At the r2SCAN+rVV10 level, TaAs2(10-1) (C2/m) covered by Sn(101) (I4_1/amd), lattice match 3 shows an interfacial work of separation of 1.09 J/m2, a shortest film–substrate distance of 2.71 Å and a CPD of -1.00 eV.
At the DFT (r2SCAN) level, Cu2PdSi [Cmcm] shows a resistivity–mean free path product along the worst axis of 17.6 ×10⁻¹⁶ Ω m².
According to DFT (r2SCAN), enargite-type copper(I) tetrathiophosphate has a r2SCAN Boltzmann-transport lattice thermal conductivity κ_l along the best-conducting direction at 300 K of 5.87 W/mK.
According to DFT (r2SCAN), Hf2ZrPd4As4 [Pm] has a zirconium electric field gradient (V_zz) of -2.90 ×10²¹ V/m², an asymmetry parameter of the electric field gradient at Zr of 0.07, a magnitude of the Zr quadrupole coupling constant of 12.3 MHz and a maximum zirconium nuclear quadrupole resonance (NQR) frequency of 3.70 MHz.
According to DFT (r2SCAN), a neutral zinc vacancy in Ca4PtZn3 [Pmm2] has a vacancy-induced change in total magnetic moment of 0.00 μB.
At the r2SCAN+U+rVV10 level, Cs3LiCr2Cl9 [C2/m] shows a ΔH_f of -1.89 eV/atom.
According to r2SCAN+rVV10, ZrNi2Zn3 [P6/mmm] has a mean atomic volume of 13.8 A^3/atom.
According to DFT (r2SCAN), BiGa2Al(BO3)4 [C2] has an elastic shear modulus of 78.2 GPa, an elastic modulus (E) of 207 GPa, a Poisson's coefficient ν of 0.32, a crystal density of 5.30 g/cc, a B of 185 GPa and a universal anisotropy factor A_U of 0.55.